First-principles data

Tin at the indium position in Cu2HgIn2S5 (Cm) (site 2a at 0.59 0 0.61, in the growth that favours it most) was studied in r2SCAN with HSE06 band edges, where its ΔH_f (E_F = E_VBM + E_g/2) equals 0.21 eV.

Within r2SCAN+rVV10, La4N2Te3 (Pnma) is found to have an E above hull of 0.0 meV per atom, a cohesive energy of 5.71 eV/atom, a volumetric mass density of 6.24 g/cm^3 and a SOC-corrected formation energy of -1.923 eV/atom.

Within r2SCAN+U, WOF3 (P2_12_12_1) (at 600 K) is found to have a phonon frequency at which cumulative κ_lat reaches 50% of the total of 41 1/cm and a phonon frequency at which cumulative κ_lat reaches 90% of the total of 765 1/cm.

Within r²SCAN, Sr2Rh12Si7 (P-6) is found to have a ratio of the second-largest to the largest principal plasma energy of 0.67, a solar absorption efficiency of a flat surface of 42 %, a visible light transmittance of a film 10 nm thick of 23 %, a −Re(ε)/Im(ε) at a wavelength of 633 nm of 0.08, a R(633 nm) of 56 % and a variation of reflectance R with polarisation at 633 nm of 3 points.